First-principles data

- tetragonal TiWRh6 [P4/mmm, tetragonal]: r²SCAN volume-specific absorption cross-section σ_abs/V of a small sphere in H₂O (400–700 nm) 5.5 μm²/μm³, volume-specific absorption cross-section σ_abs/V of a small sphere in H₂O (700–1350 nm) 2.3 μm²/μm³
- rhombohedral YTi2Rh4Al [R-3m, rhombohedral]: r²SCAN shear modulus G 25.9 GPa, Young's modulus (Y) 72.9 GPa, negative ratio of transverse to axial strain 0.41, mass per unit volume 8.07 g/cm3, bulk modulus (K) 121 GPa, universal anisotropy 6.7
- trigonal ordered W0.25Mo0.75S1.5Te0.5 [P3m1, trigonal]: HSE computed bandgap energy 0.79 eV
- Cs4K3LiBr8 [R-3m]: r2SCAN+rVV10 ΔE_f -1.92 eV/atom
- Zn3Se2Te [Imm2]: MS2 computed direct band gap 1.339 eV
- tetragonal Ti4TaCo3 [P4/mmm, tetragonal], uniaxial strain ε = +1.6% along [110]: HSE V/N 14.0 Å^3/atom
- Ta3Ru [P4/mmm]: vdW-DF-cx ΔE_f -0.26 eV/atom
- tetragonal Ti2SiAs3 [P-4m2, tetragonal]: r²SCAN main component V_zz of the EFG tensor at Ti 1.42 ×10²¹ V/m², asymmetry parameter of the electric field gradient at Ti 0.13, Ti quadrupolar coupling constant C_Q (absolute value) 8.49 MHz, Ti NQR frequency ν_NQR (highest line) 1.82 MHz, main component V_zz of the EFG tensor at Si -6.59 ×10²¹ V/m², asymmetry parameter of the electric field gradient at Si 0.00